{"compound": "Ba₃Sr₃As₂PBr₃", "space_group": "Cm, #8", "method": "DFT (PBEsol)", "K0 [GPa]": 30}
{"compound": "SnNbSe₂", "space_group": "P6₃/mmc, #194", "method": "r2SCAN meta-GGA", "K0 [GPa]": 66}
{"compound": "VRh₃Ga₂", "space_group": "P4/mmm, #123", "method": "r2SCAN meta-GGA", "K0 [GPa]": 216}
{"compound": "Ca6Mg2CuAg3", "space_group": "I4mm", "method": "PET-OMat-S (machine-learned potential)", "K0 [GPa]": 29}